DFT results

Crystal, Space group, System, Method, Remark, Result
Ag3(PO4)2, P1, -, DFT (r2SCAN), -, energy above hull 92 meV/atom; cohesive energy 4.23 eV/atom; density 4.50 g/cm³
SrIn2S4, Fddd, "La on Sr's site, site 8a at 0.12 0.12 0.12", r2SCAN+rVV10 with HSE06 band edges, further charges may be stable, unpaired electrons (charge +1) 0.00; unpaired electrons (charge 0) 1
Sr2PtTiO6, P2_1/c, -, DFT (r2SCAN), -, gap slope with pressure 17.5 meV/GPa; computed gap slope with log volume -3.30 eV; computed least direct gap slope with log volume -3.28 eV; hydrostatic bulk modulus 188 GPa
lithium aluminum nitride, Ia-3, lithium vacancy (V(Li)), r2SCAN with HSE06 band edges, further charges may be stable, zero phonon line (electron capture at charge 0) 3.23 eV; relaxation energy (electron capture at charge 0) 0.56 eV; mean phonon energy (electron capture at charge 0) 75 meV; lower bound on the Huang Rhys factor (electron capture at charge 0) 7.5; classical barrier to nonradiative capture (electron capture at charge 0) 3.17 eV; emission peak if radiative (electron capture at charge 0) 2.67 eV
CuZn2GaTe4, I-42m, -, DFT (r2SCAN), -, refractive indices for light polarised (across c) 3.077; refractive indices for light polarised (along c) 3.047
GdCoGe3, Cmmm, -, DFT (r2SCAN), without LO-TO splitting, highest zone-center phonon 292 cm-1
MgPb3S3Se, R3m, +1.5% (0001) biaxial strain, AM05, -, volume 24.8 Å³/atom
Mg2NiI6, P-31m, -, r2SCAN+U+rVV10, -, magnetic moment 0.00 μB/atom